Al3AsSb2 (Pm), Mg_Al center (site 4 of 6), on 1 of 12 sublattice sites; vdW-DF3-opt1; computed largest energy gap near the Fermi level: 0.639 eV; computed HOMO-LUMO gap: 0.000 eV
Bi2O9Si3 (P63/m); RS-DDH; computed largest energy gap near the Fermi level: 6.405 eV; computed HOMO-LUMO gap: 6.405 eV
Ga5PSb4 (I-4), neutral Sb-on-P antisite, 40-atom cell; HSE12s; computed largest energy gap near the Fermi level: 1.206 eV; computed HOMO-LUMO gap: 1.206 eV
ordered Hg0.2Zn0.8Se0.2Te0.8 (R3m), Sb_Hg center, on 1 of 4 sublattice sites; HSE; computed largest energy gap near the Fermi level: 0.765 eV; computed HOMO-LUMO gap: 0.000 eV